DFT results

We ran PET-OMat-S (machine-learned potential) on Zn<sub>3</sub>CdBe<sub>2</sub>Te<sub>6</sub> (P3m1) and found that its volume of the conventional unit cell is 339.4 Å³ and its number of formula units Z is 1.
We ran r²SCAN on NbZrN<sub>2</sub> (P4/mmm) and found that its unit cell volume (4 atoms) is 45.52 Å³.
We ran r²SCAN on ZnAuTi<sub>4</sub>C<sub>2</sub> (P-6m2) and found that its cell volume V is 110.1 Å³ and its number of atoms in the cell is 8.
When TiOF<sub>2</sub> (P-6m2) is calculated with r2SCAN+U, the conventional cell volume (Z = 3) is 182.5 Å³.
We ran PET-OMat-S (machine-learned potential) on WZ InAs and found that its unit cell volume (4 atoms) is 118.8 Å³.
When BeSnF4 (C2221) is calculated with r²SCAN, the unit cell volume is 356.4 Å³ and the number of formula units Z is 4.
When Ru<sub>3</sub>Cr (P6<sub>3</sub>/mmc) is calculated with r²SCAN, the volume of the unit cell is 107.3 Å³ and the number of formula units Z is 2.
When CdHCl3 (P21/m) is calculated with r2SCAN+rVV10, the cell volume V is 218.7 Å³ and the number of formula units Z is 2.